Simulation summary

When monoclinic Ti2ZrScN5 in No. 8 is calculated with PBEsol, the magnetic moment per formula unit is 0.00 μB. When VFe2Rh in I4/mmm is calculated with vdW-DF-cx+SOC (remark: doubtful; another spin order may be lower), the magnetic moment per formula unit is 1.81 μB. When tetragonal Pt6FeMn in No. 123 is calculated with PBE, the magnetic moment per formula unit is 8.84 μB. We ran r²SCAN on NaLaTe2 in P-3m1 and found that its magnetic moment per formula unit is 0.00 μB. When cubic Al3Cu8Ti4Hf in No. 221 is calculated with PBEsol, the magnetic moment per formula unit is 1.37 μB. We ran r2SCAN+rVV10 on monoclinic Ge4SiSe6 in No. 9 and found that its magnetic moment per formula unit is 0.00 μB. We ran r2SCAN+U on rhombohedral MnTlO3 in No. 148 and found that its magnetic moment per formula unit is 3.98 μB. We ran r2SCAN+U on tetragonal VMg2F6 in No. 136 (remark: the magnetic order is undecided) and found that its magnetic moment per formula unit is 3.00 μB.